First-principles data

formula & symmetry & theory & result \\
\hline
monoclinic V$_{2}$Ni$_{6}$Pt & C2/m & r2SCAN & absorptive part of the interband relative permittivity at 0.5 eV 70; absorptive part of the interband relative permittivity at 0.75 eV 58; absorptive part of the interband relative permittivity at 1 eV 51; absorptive part of the interband relative permittivity at 1.25 eV 52; absorptive part of the interband relative permittivity at 1.5 eV 57; absorptive part of the interband relative permittivity at 2 eV 51 \\
cubic ScMn$_{3}$Rh$_{4}$ & Im$\bar{3}$m & r2SCAN & absorptive part of the interband relative permittivity at 0.5 eV 52; absorptive part of the interband relative permittivity at 0.75 eV 21; absorptive part of the interband relative permittivity at 1 eV 19; absorptive part of the interband relative permittivity at 1.25 eV 29; absorptive part of the interband relative permittivity at 1.5 eV 25; absorptive part of the interband relative permittivity at 2 eV 17 \\
orthorhombic Mg$_{4}$PdIn$_{2}$ & Cmmm & r2SCAN & absorptive part of the interband relative permittivity at 0.5 eV 79; absorptive part of the interband relative permittivity at 0.75 eV 61; absorptive part of the interband relative permittivity at 1 eV 55; absorptive part of the interband relative permittivity at 1.25 eV 31; absorptive part of the interband relative permittivity at 1.5 eV 20; absorptive part of the interband relative permittivity at 2 eV 22 \\
Zr2RuCu & P4/mmm & r2SCAN & absorptive part of the interband relative permittivity at 0.5 eV 47; absorptive part of the interband relative permittivity at 0.75 eV 37; absorptive part of the interband relative permittivity at 1 eV 24; absorptive part of the interband relative permittivity at 1.25 eV 29; absorptive part of the interband relative permittivity at 1.5 eV 23; absorptive part of the interband relative permittivity at 2 eV 21 \\
Sc4MgPdZn2 & R-3m & r2SCAN & absorptive part of the interband relative permittivity at 3 eV 8.6; absorptive part of the interband relative permittivity at 5 eV 8.6 \\
hexagonal Mg$_{9}$Cu$_{2}$Al$_{3}$Si$_{7}$ & P$\bar{6}$ & r2SCAN & absorptive part of the interband relative permittivity at 0.5 eV 13; absorptive part of the interband relative permittivity at 0.75 eV 10; absorptive part of the interband relative permittivity at 1 eV 11; absorptive part of the interband relative permittivity at 1.25 eV 11; absorptive part of the interband relative permittivity at 1.5 eV 20; absorptive part of the interband relative permittivity at 2 eV 25 \\
LiZr3Se6 & P-3m1 & r2SCAN+rVV10 & absorptive part of the interband relative permittivity at 0.5 eV 3.3; absorptive part of the interband relative permittivity at 0.75 eV 0.01; absorptive part of the interband relative permittivity at 1 eV 0.00; absorptive part of the interband relative permittivity at 1.25 eV 0.07; absorptive part of the interband relative permittivity at 1.5 eV 2.0; absorptive part of the interband relative permittivity at 2 eV 11 \\
monoclinic RhPd$_{2}$Ga$_{8}$ & C2/m & r2SCAN & absorptive part of the interband relative permittivity at 3 eV 16; absorptive part of the interband relative permittivity at 5 eV 8.5 \\
rhombohedral Mg$_{4}$RhPd$_{3}$ & R$\bar{3}$m & r2SCAN & absorptive part of the interband relative permittivity at 0.5 eV 64; absorptive part of the interband relative permittivity at 0.75 eV 40; absorptive part of the interband relative permittivity at 1 eV 28; absorptive part of the interband relative permittivity at 1.25 eV 23; absorptive part of the interband relative permittivity at 1.5 eV 20; absorptive part of the interband relative permittivity at 2 eV 14 \\
orthorhombic La$_{2}$Ga$_{3}$Ge & Fmmm & r2SCAN & absorptive part of the interband relative permittivity at 0.5 eV 4.7; absorptive part of the interband relative permittivity at 0.75 eV 4.4; absorptive part of the interband relative permittivity at 1 eV 11; absorptive part of the interband relative permittivity at 1.25 eV 26; absorptive part of the interband relative permittivity at 1.5 eV 34; absorptive part of the interband relative permittivity at 2 eV 16 \\
tetragonal BaSrBiF$_{2}$ & I4mm & r2SCAN+rVV10 & absorptive part of the interband relative permittivity at 3 eV 0.28; absorptive part of the interband relative permittivity at 5 eV 7.6 \\
tetragonal Cu$_{7}$Ag$_{3}$ & P4/mmm & r2SCAN & absorptive part of the interband relative permittivity at 0.5 eV 22; absorptive part of the interband relative permittivity at 0.75 eV 12; absorptive part of the interband relative permittivity at 1 eV 8.3; absorptive part of the interband relative permittivity at 1.25 eV 3.6; absorptive part of the interband relative permittivity at 1.5 eV 2.6; absorptive part of the interband relative permittivity at 2 eV 5.3 \\
monoclinic Zr$_{2}$ZnGa & P2$_{1}$/m & r2SCAN & absorptive part of the interband relative permittivity at 3 eV 10; absorptive part of the interband relative permittivity at 5 eV 9.6 \\
tetragonal CaRuAl$_{4}$Si$_{2}$ & P4/mmm & r2SCAN & absorptive part of the interband relative permittivity at 3 eV 19; absorptive part of the interband relative permittivity at 5 eV 8.9 \\
orthorhombic LaSc$_{3}$Pt$_{2}$ & Pmc2$_{1}$ & r2SCAN & absorptive part of the interband relative permittivity at 3 eV 8.3; absorptive part of the interband relative permittivity at 5 eV 11 \\
tetragonal Y$_{2}$Sc$_{2}$BiSb & I4mm & r2SCAN+rVV10 & absorptive part of the interband relative permittivity at 3 eV 13; absorptive part of the interband relative permittivity at 5 eV 9.7 \\
rhombohedral BaMgAg$_{4}$In$_{2}$ & R$\bar{3}$m & r2SCAN & absorptive part of the interband relative permittivity at 3 eV 9.5; absorptive part of the interband relative permittivity at 5 eV 3.2 \\
rhombohedral Ti$_{2}$CTe & R3m & r2SCAN & absorptive part of the interband relative permittivity at 0.5 eV 54; absorptive part of the interband relative permittivity at 0.75 eV 45; absorptive part of the interband relative permittivity at 1 eV 33; absorptive part of the interband relative permittivity at 1.25 eV 24; absorptive part of the interband relative permittivity at 1.5 eV 23; absorptive part of the interband relative permittivity at 2 eV 16 \\
cubic La$_{12}$Ni$_{6}$Al & Im$\bar{3}$ & r2SCAN & absorptive part of the interband relative permittivity at 3 eV 12; absorptive part of the interband relative permittivity at 5 eV 5.8 \\
orthorhombic YbPtIn$_{2}$ & Cmcm & r2SCAN & absorptive part of the interband relative permittivity at 0.5 eV 108; absorptive part of the interband relative permittivity at 0.75 eV 47; absorptive part of the interband relative permittivity at 1 eV 22; absorptive part of the interband relative permittivity at 1.25 eV 20; absorptive part of the interband relative permittivity at 1.5 eV 22; absorptive part of the interband relative permittivity at 2 eV 15 \\
monoclinic Ni$_{8}$SiB$_{2}$ & C2/m & r2SCAN & absorptive part of the interband relative permittivity at 0.5 eV 109; absorptive part of the interband relative permittivity at 0.75 eV 64; absorptive part of the interband relative permittivity at 1 eV 45; absorptive part of the interband relative permittivity at 1.25 eV 32; absorptive part of the interband relative permittivity at 1.5 eV 25; absorptive part of the interband relative permittivity at 2 eV 16 \\
Pd3Cu3In2 & Pmmm & r2SCAN & absorptive part of the interband relative permittivity at 3 eV 9.0; absorptive part of the interband relative permittivity at 5 eV 6.2 \\
cubic HfPtCuGa & F$\bar{4}$3m & r2SCAN & absorptive part of the interband relative permittivity at 3 eV 12; absorptive part of the interband relative permittivity at 5 eV 13 \\
SrCuGa & P213 & r2SCAN & absorptive part of the interband relative permittivity at 3 eV 7.3; absorptive part of the interband relative permittivity at 5 eV 3.5 \\
Ti2NbGe & P4/mmm & r2SCAN & absorptive part of the interband relative permittivity at 3 eV 16; absorptive part of the interband relative permittivity at 5 eV 11 \\
La2MgAu4Si3 & P-4m2 & r2SCAN & absorptive part of the interband relative permittivity at 0.5 eV 57; absorptive part of the interband relative permittivity at 0.75 eV 36; absorptive part of the interband relative permittivity at 1 eV 24; absorptive part of the interband relative permittivity at 1.25 eV 17; absorptive part of the interband relative permittivity at 1.5 eV 14; absorptive part of the interband relative permittivity at 2 eV 17 \\
rhombohedral CaLa$_{2}$Al$_{9}$ & R$\bar{3}$m & r2SCAN & absorptive part of the interband relative permittivity at 0.5 eV 121; absorptive part of the interband relative permittivity at 0.75 eV 71; absorptive part of the interband relative permittivity at 1 eV 57; absorptive part of the interband relative permittivity at 1.25 eV 49; absorptive part of the interband relative permittivity at 1.5 eV 46; absorptive part of the interband relative permittivity at 2 eV 29 \\
Ba2MgPd4Ge3 & P-4m2 & r2SCAN & absorptive part of the interband relative permittivity at 0.5 eV 70; absorptive part of the interband relative permittivity at 0.75 eV 45; absorptive part of the interband relative permittivity at 1 eV 25; absorptive part of the interband relative permittivity at 1.25 eV 20; absorptive part of the interband relative permittivity at 1.5 eV 17; absorptive part of the interband relative permittivity at 2 eV 10 \\
tetragonal CaZrPt & P4/nmm & r2SCAN & absorptive part of the interband relative permittivity at 3 eV 6.9; absorptive part of the interband relative permittivity at 5 eV 9.9 \\
hexagonal HfZnAl & P6$_{3}$/mmc & r2SCAN & absorptive part of the interband relative permittivity at 0.5 eV 17; absorptive part of the interband relative permittivity at 0.75 eV 17; absorptive part of the interband relative permittivity at 1 eV 20; absorptive part of the interband relative permittivity at 1.25 eV 21; absorptive part of the interband relative permittivity at 1.5 eV 21; absorptive part of the interband relative permittivity at 2 eV 19 \\
rhombohedral Sr$_{2}$NiP & R3m & r2SCAN+rVV10 & absorptive part of the interband relative permittivity at 3 eV 3.8; absorptive part of the interband relative permittivity at 5 eV 4.9 \\
orthorhombic RuCuAl$_{2}$ & Cmme & r2SCAN & absorptive part of the interband relative permittivity at 0.5 eV 39; absorptive part of the interband relative permittivity at 0.75 eV 26; absorptive part of the interband relative permittivity at 1 eV 24; absorptive part of the interband relative permittivity at 1.25 eV 14; absorptive part of the interband relative permittivity at 1.5 eV 13; absorptive part of the interband relative permittivity at 2 eV 14 \\